DFT results

BEEF-vdW gives Hf₂GeAs₃ (#115) a unit cell volume of 114.0 Å³ and a number of atoms in the cell of 6.